Simulation summary

r2SCAN+rVV10 run on C₈H₁₆ [P2₁/c, No. 14] finished: E_hull = 31 meV per atom, cohesive energy = 4.31 eV atom⁻¹, density = 1.06 g/cm³
r2SCAN meta-GGA run on TiRh₆In₅ [Cmmm, No. 65] finished: Ti 3d orbital occupancy per atom = 2.6, mean energy of the filled titanium 3d states measured from the Fermi level = -2.77 eV, Rh 4d orbital occupancy per atom = 8.5, mean energy of the filled rhodium 4d states measured from the Fermi level = -2.66 eV, In 5s orbital occupancy per atom = 1.0, mean energy of the filled indium 5s states measured from the Fermi level = -7.01 eV
r2SCAN meta-GGA run on ZnAlON [Pca2₁, No. 29], (120) face, ZnAlON termination above ZnAlON, from the bulk band edges finished: conduction band minimum below the vacuum level = 3.4 eV
phonons at Γ and the response to a field (r2SCAN) run on beta-iron disilicide finished: εs (AMSET input) = 39.2, effective polar optical phonon energy = 57 meV
r2SCAN+U run on Zn₂MnTeO₆ [C2/c, No. 15] finished: cv at 298 K = 0.466 J g⁻¹ K⁻¹
r2SCAN+U run on FeInVF₆ [C2, No. 5] finished: E_hull = 59 meV per atom, density = 3.73 g/cm³
r2SCAN+rVV10 run on SiS2, Ga substituting for Si in a sheet, 6.25% Ga (remark: doubtful) finished: total spin moment per cell = 1 Bohr magnetons
r2SCAN meta-GGA run on Zr5Zn3 [P4/mmm] finished: PDOS(EF) of zirconium 4d orbitals per eV per atom of Zr = 0.89, PDOS(EF) of zinc 3d orbitals per eV per atom of Zn = 0.013